DFT results

formula	space group	system	functional	remark	result
C16H14N2O3	P-1	-	r2SCAN+rVV10	-	energy of formation -0.16 eV per atom
orthorhombic CaRhZn₄	Pmma	-	r²SCAN	-	reflectance (450 nm) 48 %; reflectance (550 nm) 67 %; reflectance (633 nm) 70 %; reflectance (650 nm) 70 %
tetragonal N₄YZr₄	I4/m	(001) surface	r²SCAN	-	surface energy 1.52 J/m²
KTa₀.₅Nb₀.₅O₃/K₀.₅Ag₀.₅NbO₃ heterostructure on SrTiO₃(001)	-	-	a dielectric-dependent hybrid+SOC	-	hole barrier from the first layer into the second -0.582 eV; calculated first layer's gap 3.378 eV; calculated second layer's gap 2.588 eV
Sr2YSe3	P-3m1	-	r2SCAN+rVV10	-	shear modulus 37.4 GPa; Young's modulus 92.4 GPa; Poisson ratio 0.24; density 5.02 g/cm³; hydrostatic bulk modulus 58.6 GPa; universal anisotropy index 1.2
AuAsTe4	C2/m	-0.75% uniaxial strain along [100]	r²SCAN	-	volume 26.9 Å³ per atom
orthorhombic CsKN₄NbV	Pmm2	(2,2) superlattice	HSE	-	mean distance from Nb to its 4 nearest neighbours 1.907 Å
rhombohedral IrO₁₂Y₆	R-3	-	Boltzmann equation in r2SCAN	without scattering by spins	ratio of the best direction's lattice thermal conductivity to the worst's at 300 K by the Boltzmann equation in r2SCAN 1.26; lattice thermal conductivity in its worst direction at 300 K by the Boltzmann equation in r2SCAN 5.06 W/(m K); mean lattice thermal conductivity in r2SCAN at 300 K 5.5 W/(m K)
trigonal BBrO₃Sr₂	P321	-	GGA-PBEsol	-	energy of formation -2.67 eV per atom
Fe4Pd15Zn	P4/mmm	-	r²SCAN	-	field gradient Vzz (Zn) 0.41 ×10²¹ V/m²; field gradient's asymmetry (Zn) 0.00; quadrupole coupling size (Zn) 1.21 MHz; highest NQR line (Zn) 0.362 MHz
orthorhombic Ti₆WZn₅	Cmmm	-	r²SCAN	-	volume 15.4 Å³ per atom
LiSrSbS3	P21/c	electrons	r2SCAN+SOC	-	highest power factor over relaxation time (300 K) 3.7 ×10¹⁰ W/(m K² s); highest power factor over relaxation time (600 K) 10 ×10¹⁰ W/(m K² s); highest power factor over relaxation time (900 K) 17 ×10¹⁰ W/(m K² s)
cubic Be₁₇Ca₁₂O₂₉	F-43m	-	HSE	-	calculated least direct gap 5.05 eV; calculated band gap with spin-orbit coupling 5.05 eV
Zr3TiO8	P-43m	+1.6% biaxial strain in the (001) plane, other dimensions held	r²SCAN	-	static permittivity 31.5
KZnAs	P63/mmc	-	HSE	-	electronic permittivity 7.51; refractive index 2.74; birefringence 0.932; reflectance below the gap 0.217; electronic polarisability 12.6 Å³ per formula unit
Bi₂Se₃O₁₀ (11-1) [C2/c]/TiO₂ (100) [P4₂/mnm] junction	-	-	r2SCAN+rVV10	-	shortest distance across 2.02 Å